First-principles data

formula & case & method & remark & result \\
\hline
a-O$_{66.67}$Hf$_{33.33}$ & Ir on the Hf site & HSE06 & this method missed its lab check; a learned potential made the glass & σ of the vertical level E − E$_V$ over sites, q = -2 → -3 0.60 eV; σ of the vertical level E − E$_V$ over sites, q = -3 → -2 0.39 eV \\
a-O$_{66.67}$Ge$_{33.33}$ & Zn on the Ge site & HSE06 & this method missed its lab check; a learned potential made the glass & σ of the vertical level E − E$_V$ over sites, q = -1 → -2 0.35 eV; σ of the vertical level E − E$_V$ over sites, q = -2 → -1 0.41 eV \\